{"compound": "Na3Li3MnI8", "space_group": "R-3m, #166", "method": "HSE06", "sizes of the largest moments within atomic spheres (Mn) [μB]": 4.65}
{"compound": "BiSb3Te6", "space_group": "R-3m, #166", "system": "H interstitial defect, growth conditions giving the lowest defect formation energy", "method": "r2SCAN+rVV10 with HSE06 band edges", "formation energy with Fermi level at valence band top (charge +1) [eV]": 1.41, "formation energy with Fermi level at valence band top (charge -1) [eV]": 2.22}